{"compound": "Au2InSn", "space_group": "P-6m2", "system": "superlattice with 1/1 periodicity", "method": "AM05", "electronic density of states near the Fermi level (within about 0.4 eV) [states/eV per atom]": 0.328}
{"compound": "BrF6Rb", "space_group": "R-3m", "system": "ε_biax = +3% in the (10-10) plane", "method": "r²SCAN", "wavenumber of the lowest-lying optical phonon at the Brillouin zone centre (negative if imaginary) [1/cm]": -33.57}
{"compound": "monoclinic O7P2Si", "space_group": "P21/c", "method": "r²SCAN", "O a-axis RMS displacement at 298 K [angstrom]": 0.080, "rms displacement of O along the b axis at 298 K [angstrom]": 0.082, "u_rms,∥c(O, 298 K) [angstrom]": 0.079}
{"compound": "GaIn3N4", "space_group": "Imm2", "method": "HSE06", "computed bandgap [eV]": 1.01}
{"compound": "N6Sc5Y", "space_group": "C2/m", "method": "r²SCAN", "F_vib(50 K) [meV/atom]": 67, "F_vib(100 K) [meV/atom]": 66, "F_vib(200 K) [meV/atom]": 60, "F_vib(298 K) [meV/atom]": 47, "F_vib(600 K) [meV/atom]": -31, "F_vib(1000 K) [meV/atom]": -189}
{"compound": "ordered MgTe0.5Se0.5", "space_group": "R3m", "method": "HSE06", "computed minimum direct energy gap [eV]": 2.63}
{"compound": "Ag2CaSe4Sn", "space_group": "I-4", "method": "PET-OMat-S (machine-learned potential)", "bulk elastic modulus [GPa]": 38}
{"compound": "Ruddlesden–Popper Nd2O5S2Ti2", "system": "Nd on the Ti site", "method": "r2SCAN with HSE06 band edges", "remark": "4f levels left out", "charge-state transition level (0/1-) referenced to the VBM [eV]": 0.00, "charge-state transition level (0/1-) under the CBM [eV]": 2.03}
{"compound": "amorphous Hf0.64Al0.29Zr0.07O1.86", "method": "r2SCAN+rVV10", "remark": "a learned potential made the glass", "average BEC of Al [e]": 3.03, "average BEC of Hf [e]": 4.87, "average BEC of O [e]": -2.34, "average BEC of Zr [e]": 4.98}
{"compound": "C5La4Ni3", "space_group": "C2/m", "method": "r²SCAN", "bare plasma frequency ωpl [eV]": 2.04, "square root of the mean-square Fermi velocity [×10⁵ m/s]": 2.36, "resistivity–mean free path product (ρλ) [×10⁻¹⁶ Ω m²]": 29.8, "minimum plasma frequency [eV]": 1.35, "maximum Drude plasma frequency [eV]": 2.53, "ρλ along the most favorable axis [×10⁻¹⁶ Ω m²]": 20.2}
{"compound": "FeGaIr6", "space_group": "P4/mmm", "method": "r²SCAN", "avg. Im ε_inter for λ from 800 to 2500 nm": 66}
{"compound": "Mo2NbTi2", "space_group": "R-3m", "method": "r²SCAN", "average net Bader charge per Ti atom [e]": 1.06, "average net Bader charge per Nb atom [e]": 0.18, "average net Bader charge per Mo atom [e]": -1.15}
{"compound": "SrCu2O2", "space_group": "I41/amd", "method": "r2SCAN+D4", "wavenumber of the lowest-lying optical phonon at the Brillouin zone centre (negative if imaginary) [1/cm]": 56.05, "static refractive index n(0) averaged over directions": 2.364, "birefringence n∥ − n⊥ relative to the optic axis": -0.071}
{"compound": "La5B4N9", "space_group": "Pbcm", "method": "r²SCAN", "∂Eg/∂p [meV/GPa]": -7.0, "computed band gap volume deformation potential [eV]": 0.94, "computed direct band gap deformation potential ∂Eg,dir/∂ln V [eV]": 0.94, "incompressibility K [GPa]": 133}
{"compound": "Ca2O3Zn", "space_group": "Cmc21", "method": "r²SCAN", "remark": "signs depend on the cell's orientation", "r33 [pm/V]": -2.64, "r13 [pm/V]": -0.53, "r51 [pm/V]": -0.19, "r23 [pm/V]": -0.19, "r42 [pm/V]": -0.03}
{"compound": "Cu2H3KO10S2", "space_group": "C2/m", "method": "r2SCAN+U", "magnitude of e²qQ/h at the Cu site [MHz]": 106, "position of the highest-frequency peak in the copper NQR spectrum [MHz]": 52.8, "principal EFG component Vzz at the S site [×10²¹ V/m²]": -2.24, "S-site field-gradient asymmetry parameter": 0.83, "magnitude of e²qQ/h at the S site [MHz]": 3.76, "position of the highest-frequency peak in the sulfur NQR spectrum [MHz]": 2.08}
{"compound": "HfPd12Y3", "space_group": "P4/mmm", "method": "r²SCAN", "number of electrons in occupied 4d states per Y atom": 2.0, "mean energy of the filled yttrium 4d states measured from the Fermi level [eV]": -2.79, "number of electrons in occupied 5d states per Hf atom": 2.7, "mean energy of the filled hafnium 5d states measured from the Fermi level [eV]": -3.20, "number of electrons in occupied 4d states per Pd atom": 9.3, "mean energy of the filled palladium 4d states measured from the Fermi level [eV]": -2.74}
{"compound": "γ-Ge4O9Pb", "method": "r²SCAN", "B/G ratio": 2.34, "vl [km/s]": 5.59, "transverse wave speed cT [km/s]": 2.92, "Debye sound velocity vD [km/s]": 3.26, "Debye characteristic temperature [K]": 416, "amorphous limit of the lattice thermal conductivity [W/mK]": 1.2}
{"compound": "half-Heusler AsLiMg", "system": "hole transport", "method": "r2SCAN + spin-orbit coupling", "S at carrier concentration 1e+18 cm⁻³ and T = 600 K [μV/K]": 643, "S at carrier concentration 1e+19 cm⁻³ and T = 600 K [μV/K]": 446, "S at carrier concentration 1e+20 cm⁻³ and T = 600 K [μV/K]": 257, "S at carrier concentration 1e+21 cm⁻³ and T = 600 K [μV/K]": 111}
{"compound": "4H-S2Sn", "space_group": "P63mc", "system": "hole self-trapping", "method": "r2SCAN+rVV10", "polaron self-trapping energy [eV]": 0.01, "trap level above the valence band edge [eV]": 0.50, "lattice deformation energy [eV]": 0.49}
{"compound": "CoNi3Si4Zr2", "space_group": "P-4m2", "method": "r²SCAN", "shear modulus [GPa]": 82.4, "Young's modulus E [GPa]": 215, "Poisson ratio": 0.31, "mass density [g/cm3]": 6.52, "incompressibility K [GPa]": 185, "universal elastic anisotropy index": 0.72}
{"compound": "AgInZn2", "space_group": "Cm", "method": "r²SCAN", "principal EFG component Vzz at the Ag site [×10²¹ V/m²]": -7.15, "Ag-site field-gradient asymmetry parameter": 0.08, "principal EFG component Vzz at the In site [×10²¹ V/m²]": -15.0, "In-site field-gradient asymmetry parameter": 0.02, "magnitude of e²qQ/h at the In site [MHz]": 280, "position of the highest-frequency peak in the indium NQR spectrum [MHz]": 46.7}
{"compound": "C2PSZr4", "space_group": "P-6m2", "method": "r²SCAN", "NN Zr–C separation [angstrom]": 2.33, "NN Zr–P separation [angstrom]": 2.67, "NN Zr–S separation [angstrom]": 2.69}
{"compound": "ullmannite-type BiIrSe", "system": "S-on-Se substitution, growth conditions giving the lowest defect formation energy", "method": "r2SCAN with HSE06 band edges", "formation energy E_f of the defect with charge 0 for a Fermi level at the top of the valence band [eV]": 0.09}
{"compound": "La2MnO6V", "space_group": "P21/c", "method": "r2SCAN+U", "electron effective mass along the b axis [m_e]": 1.4, "electron effective mass at 27° from c* [m_e]": 1.5, "electron effective mass along a direction 27° from [100] [m_e]": 14}
{"compound": "ZnCoPdO4", "space_group": "Imma", "method": "r2SCAN+U", "DOS-weighted average phonon frequency ωav [1/cm]": 357, "θD (from mean phonon frequency) [K]": 685, "width of the widest forbidden frequency range between phonon bands [1/cm]": 0, "E_ZPE [meV/atom]": 66.4, "heat capacity per unit mass at constant volume and 298 K [J g⁻¹ K⁻¹]": 0.454}
{"compound": "AlCrF5", "space_group": "Immm", "method": "r2SCAN+U", "E_above_hull [meV/atom]": 29, "mass density [g/cm3]": 3.45}
{"compound": "MgYCu4", "space_group": "F-43m", "method": "PBEsol", "electronic density of states near the Fermi level (within about 0.2 eV) [states/eV per atom]": 0.457}
{"compound": "AgAlCd2Se4", "space_group": "I-42m", "method": "r2SCAN+rVV10", "formation energy from the elements [eV/atom]": -0.72}
{"compound": "AlCl2CuI2", "space_group": "C2", "method": "r2SCAN+rVV10", "E_above_hull [meV/atom]": 69, "atomisation energy per atom [eV/atom]": 3.23, "mass density [g/cm3]": 3.75, "formation energy per atom including spin-orbit coupling [eV/atom]": -0.982}
{"compound": "O11Ta2W2", "space_group": "C2/m", "method": "r2SCAN+U", "formation energy from the elements [eV/atom]": -2.65}
{"compound": "Al4GeHfO10", "space_group": "Amm2", "method": "r²SCAN", "electron effective mass m* [m_e]": 0.53}